formula; symmetry; case; method; remark; formation energy from the elements [eV atom⁻¹]; measured
Br3 Cl1 Ge1 Rb2; Immm; -; PET-OMat-S (machine-learned potential); -; -1.46; -
Ba4 La1 S5; I4/m; -; r²SCAN+rVV10; -; -2.42; -
Am1 Cs1 Se2; P6_3/mmc; -; r²SCAN+rVV10; -; -1.77; -
Ca5 N4 Se1 Sr3; Cm; -; PBEsol; -; -0.91; -
ordered Sn0.5Si0.5O2; P312; ordered P312 structure with 88% unlike-atom pairs; MACE-MPA-0+D3(BJ) (machine-learned potential); -; -2.20; -
Ti2Co2Cu; P4/mbm; -; r2SCAN; -; -0.16; -
Au2 Mg1 Mn1 N2 Ni4; I4/mmm; -; optPBE-vdW; not the ground state; -0.26; -
Hf3V2Ga3; P63/mcm; -; r2SCAN; -; -0.49; -
β-Al2Te3; -; -; r²SCAN+D4; -; -0.54; Al2Te3 (phase not stated): formation enthalpy = -76.2 kcal/mol (298 K, calorimetry)
Ce1 Cl3 Gd1; C2/m; -; r²SCAN+U; -; -2.14; -
B1 C1 Rb1; P6_3/mmc; -; vdW-DF3-opt1; -; 0.30; -
Ga2 P1 Se1; P4_2/m; -; r²SCAN+rVV10; -; -0.48; -